## triclinic NaLi2BP2O8 (P-1)
hybrid DFT (HSE06) results
ε_inf: 2.38
n: 1.54
refractive index anisotropy (Δn): 0.035
sub-bandgap reflectance: 0.046
electronic polarizability: 11.1 Å³ per formula unit

## tetragonal chromium niobium oxide (Cr2NbO3) (P4/mmm)
DFT (r2SCAN) results
net magnetization: 0.00 Bohr magnetons per atom

## monoclinic Ga6PAs5 (C2), +2% uniaxial strain along [100]
MVS results
hole conductivity effective mass (directional harmonic mean): 0.218 m_0

## orthorhombic SrN6(011) on an orthorhombic InOF(101) substrate
r2SCAN+rVV10 results
work of separation: 0.890 J m⁻²
minimum distance across the interface d_min: 2.28 Å
interface dipole Δ: -0.175 eV

## monoclinic calcium palladium silicide (Ca3Pd2Si4) (C2/m)
DFT (r2SCAN) results
resistivity–mean free path product along the worst axis: 56.8 ×10⁻¹⁶ Ω m²

## rhombohedral Pt-Cu-Al compound Pt2CuAl4 (R-3m)
GAM results
V/N: 15.5 Å^3/atom

## monoclinic MgAs2Se4 (C2/m)
DFT (r2SCAN) results
convex hull distance ΔE_hull: 109 meV/atom
atomization energy per atom: 2.92 eV/atom
density ρ: 4.92 g/cm3

## cubic Th3PoO8 (Pm-3m), (111) surface
DFT (r2SCAN) results
surface energy γ: 0.88 J m⁻²